{"formula": "Cs6OBr3", "sg": "R-3c, #167", "xc": "r²SCAN+rVV10", "dNN(Cs–O) [Å]": 2.86, "dNN(Cs–Br) [Å]": 3.64}
{"formula": "VSb2O5", "sg": "Pnma", "case": "(001) surface, ending in half a plane of O over half a plane of Sb, half a plane of V, half a plane of O, half a plane of O, O, half a plane of O, half a plane of V, half a plane of Sb, 2 Sb, V, 2 O, half a plane of O and 4 O, from the bulk band edges", "xc": "r²SCAN+U", "surface electron affinity (EA) [eV]": 3.09}
{"formula": "USbS", "sg": "P4/nmm, #129", "case": "substitutional plutonium impurity at the uranium site, 1 out of 8", "xc": "MACE-MPA-0 (machine-learned potential)", "substitution energy [eV]": -1.08}
{"formula": "IrSc6O12", "sg": "R-3, #148", "case": "at a temperature of 300 K", "xc": "r2SCAN meta-GGA", "lattice thermal conductivity along the a axis within a single 100 nm grain [W/m·K]": 4.1, "b-axis κph within one 100 nm crystallite [W/m·K]": 4.1, "intragranular κ_lat along the c axis (grain size 100 nm) [W/m·K]": 4.9}